orthorhombic Cs2HfS3 (space group Cmcm, No. 63) / r2SCAN+rVV10, harmonic / band-edge frequency ratio f_upper/f_lower of the first phononic bandgap calculated with r2SCAN (1 if no gap exists) 1.15 / zero-point energy (r2SCAN) 27.9 meV per atom / r²SCAN-calculated S_vib at 298 K 249.6 J/(mol K)
cubic V2WFe (110) surface (space group Fm-3m, No. 225), 4.2 Å film / PBEsol+DMFT / Sommerfeld coefficient γ 16.012 mJ/(mol K²)
tetragonal PtPdPb4 (space group P4/mmm, No. 123) / PBEsol+DMFT / Sommerfeld coefficient γ 7.572 mJ/(mol K²)
cubic Rh2AgSn (space group Fm-3m, No. 225) / r2SCAN meta-GGA / energy above the convex hull 28 meV per atom / energy of cohesion 4.51 eV/atom / electronic DOS g(E_F) 0.40 per eV per atom / unrenormalised electronic heat capacity coefficient 3.80 mJ/(mol K²) / mass density 11.32 g/cc / energy of formation including the spin-orbit interaction -0.250 eV/atom
monoclinic CaNi3ZnAl (space group P2/m, No. 10) / PBEsol+DMFT / Sommerfeld coefficient γ 9.234 mJ/(mol K²)
tetragonal BaRuSnP (space group P4/nmm, No. 129) / r2SCAN+rVV10 / energy above the convex hull 112 meV per atom / energy of cohesion 4.82 eV/atom / electronic DOS g(E_F) 0.34 per eV per atom / unrenormalised electronic heat capacity coefficient 3.20 mJ/(mol K²) / mass density 6.40 g/cc / energy of formation including the spin-orbit interaction -0.833 eV/atom
hexagonal CaGa2 (space group P63/mmc, No. 194) / r2SCAN meta-GGA / energy above the convex hull 0.0 meV per atom / energy of cohesion 3.19 eV/atom / electronic DOS g(E_F) 0.09 per eV per atom / unrenormalised electronic heat capacity coefficient 0.66 mJ/(mol K²) / mass density 4.74 g/cc
monoclinic Fe6Rh5Pt (space group P2/m, No. 10) / r2SCAN meta-GGA / energy above the convex hull 31 meV per atom / energy of cohesion 5.29 eV/atom / electronic DOS g(E_F) 0.72 per eV per atom / unrenormalised electronic heat capacity coefficient 20.5 mJ/(mol K²) / mass density 10.68 g/cc / energy of formation including the spin-orbit interaction -0.217 eV/atom
cubic W3Ti (space group Fm-3m, No. 225) / PBEsol+DMFT / Sommerfeld coefficient γ 7.908 mJ/(mol K²)
monoclinic Sc4FeRh (space group C2/c, No. 15) / r2SCAN meta-GGA / energy above the convex hull 107 meV per atom / energy of cohesion 4.68 eV/atom / electronic DOS g(E_F) 0.80 per eV per atom / unrenormalised electronic heat capacity coefficient 11.34 mJ/(mol K²) / mass density 4.70 g/cc
Cu6In (space group R-3) / r2SCAN meta-GGA / energy above the convex hull 107 meV per atom / energy of cohesion 3.59 eV/atom / electronic DOS g(E_F) 0.31 per eV per atom / unrenormalised electronic heat capacity coefficient 5.18 mJ/(mol K²) / mass density 9.08 g/cc
MnNbVSe4 (space group Cm) / r2SCAN meta-GGA / energy above the convex hull 73 meV per atom / energy of cohesion 4.46 eV/atom / electronic DOS g(E_F) 0.17 per eV per atom / unrenormalised electronic heat capacity coefficient 2.80 mJ/(mol K²) / mass density 5.98 g/cc